Computed values

According to r2SCAN+rVV10, C<sub>14</sub>H<sub>16</sub>N<sub>6</sub>NiO<sub>4</sub>S<sub>2</sub> (P-1) has an elastic constant C<sub>45</sub> of 0.8 GPa, an elastic constant C<sub>46</sub> of 3.2 GPa and an elastic constant C<sub>56</sub> of -0.7 GPa.